Compound & Space group & Functional & Drude plasma energy ħΩ_p [eV] & rms electron group velocity at E$_{F}$ [×10⁵ m/s] & ρλ [×10⁻¹⁶ Ω m²] & Lowest free-carrier plasma energy [eV] & max. plasma freq. [eV] & Electrical resistivity times electron mean free path (ρ·λ) for transport along the best axis [×10⁻¹⁶ Ω m²] \\
\hline
Ga$_{2}$Ag$_{4}$Ca & R$\bar{3}$m, rhombohedral & DFT-r2SCAN & 5.77 & 8.84 & 13.6 & 4.43 & 6.34 & 11.7 \\
MgHf5Rh6 & Immm & DFT-r2SCAN & 3.94 & 4.10 & 14.0 & 2.83 & 4.66 & 10.5 \\
Co$_{2}$MgGe$_{2}$ & I4/mmm, tetragonal & DFT-r2SCAN & 4.32 & 5.31 & 14.2 & 3.85 & 5.13 & 10.5 \\
Sn$_{2}$Ag$_{2}$ScY & P3m1, trigonal & DFT-r2SCAN & 1.82 & 4.40 & 72.1 & 1.29 & 2.04 & 59.5 \\